{"formula": "K4ZnP2", "sg": "R-3m", "xc": "PBE+D3", "unit cell volume (hexagonal axes) [Å³]": 711.2, "number of atoms in the cell": 21}
{"formula": "Pd3Si", "sg": "Pnma", "xc": "rev-vdW-DF2", "unit cell volume [Å³]": 233.3, "number of formula units Z": 4}
{"formula": "SrTi2Cr2O9", "sg": "Pmmn", "xc": "PBE+U", "unit cell volume (28 atoms) [Å³]": 349.4}
{"formula": "BaAl₂HfO₆", "sg": "#121", "xc": "DFT-PBEsol", "unit cell volume [Å³]": 213.8, "number of atoms in the cell": 20}